Calculated properties

Q: What does r2SCAN+SOC give for electrons in the conduction band of Ba3 Ca1 O8 Ti2 (space group P-3m1)?
A: The peak thermoelectric power factor per relaxation time at 300 K is 18 ×10¹⁰ W/(m K² s), the peak thermoelectric power factor per relaxation time at 600 K is 37 ×10¹⁰ W/(m K² s) and the peak thermoelectric power factor per relaxation time at 900 K is 43 ×10¹⁰ W/(m K² s).

Q: What does r2SCAN shifted to the HSE06 gap give for Cd1 S2 Zn1 (space group P3m1)?
A: The refractive index perpendicular to the c axis at 589 nm is 2.40 and the refractive index n in the crystallographic c direction at λ = 589 nm is 2.45.

Task: estimate the DFT-r2SCAN result for Sc3BN (space group Imm2).
Answer: ΔH$_f$ -0.92 eV per atom

Q: What does r2SCAN+SOC give for Bi1 Cl12 Cs4 Sb1 (space group I4$_1$/amd)?
A: The spin-splitting energy ΔE (VB) is 0.00 meV, the VB spin-splitting coefficient α is 0.00 eV Å, the conduction band spin-splitting energy is 0.00 meV and the spin-splitting strength α in the conduction band is 0.00 eV Å.

Q: What does DFT-r2SCAN give for Mg1 Ni4 Si6 (space group I-42m)?
A: The modulus of rigidity is 22.0 GPa, the Young's modulus of elasticity is 62.7 GPa, the Poisson ratio (ν) is 0.43, the mass density is 4.75 g/cm³, the modulus of hydrostatic compression is 143 GPa and the universal anisotropy factor A$_U$ is 26.

Task: estimate the DFT-r2SCAN result for Ge6 La5 (space group Cmmm) (remark: metallic, and in good metals electrons carry most of the heat).
Answer: Pugh's ratio B/G 1.86, longitudinal wave speed c$_L$ 4.23 km s⁻¹, v$_t$ 2.36 km s⁻¹, average sound velocity 2.63 km s⁻¹, Θ$_D$ 264 K and minimum lattice thermal conductivity 0.57 W/(m·K)

Task: estimate the r2SCAN+U result for Cs2UCl4F2 (space group P-1).
Answer: nearest-neighbour bond length d(U–F) 2.09 Å, nearest-neighbour bond length d(U–Cl) 2.69 Å and nearest-neighbour bond length d(Cs–F) 3.11 Å

Task: estimate the HSEsol result for Co1 F6 Rb1 (space group R-3m) (lattice fixed to that of RbIrF$_6$).
Answer: calculated bandgap energy 2.77 eV

Task: estimate the DFT-PBEsol result for Hf2S (space group P63/mmc) (-1.2% uniaxial strain along [11-20]) (remark: without LO-TO splitting).
Answer: highest phonon wavenumber at q = 0 (without LO–TO splitting) 326 1/cm

Task: estimate the DFT-r2SCAN result for Al1 Co2 Fe2 Ga1 Mn2 (space group P-4m2).
Answer: atomic volume 12.0 Å^3/atom

Q: What does rVV10 give for Hf1 Pt4 S10 (space group C2/m)?
A: The atomic volume is 20.3 Å^3/atom.

Q: What does r2SCAN+rVV10 give for Mg2 Te3 Zn1 (space group Cc)?
A: The average electron effective mass is 0.19 m_0.

Task: estimate the r2SCAN shifted to the HSE06 gap result for Cd3 Cs4 F12 Sr1 (space group Im-3m).
Answer: n$_∞$ 1.54, ε$_{inf}$ 2.38, real refractive index (589 nm) 1.55, ν$_d$ 76, direct absorption edge (α = 1 μm⁻¹) 7.17 eV and calculated absorption onset relative to the band gap 1.14 eV

Task: estimate the DFT-r2SCAN result for V3PtN (space group Pm-3m).
Answer: polycrystalline Poisson's ratio ν (Hill average) 0.310, aggregate compressional wave velocity V$_P$ 6.508 km s⁻¹, polycrystalline transverse sound velocity 3.418 km s⁻¹ and Θ$_D$ (elastic) 497.1 K

Task: estimate the r2SCAN+rVV10 with HSE06 band edges result for a $\mathrm{Te_{i}}$ center in Sb1 Sc1 Te3 (space group Pnma) (in the growth limit that most favours this defect) (remark: further charges may be stable).
Answer: charge-state 0 formation energy (E$_F$ at the VB maximum) 1.91 eV, charge-state -1 formation energy (E$_F$ at the VB maximum) 2.80 eV and charge-state -2 formation energy (E$_F$ at the VB maximum) 3.52 eV

Task: estimate the MACE-MPA-0 (machine-learned potential) result for CsRbNa2Zr2O6 (space group Amm2).
Answer: bulk modulus 46 GPa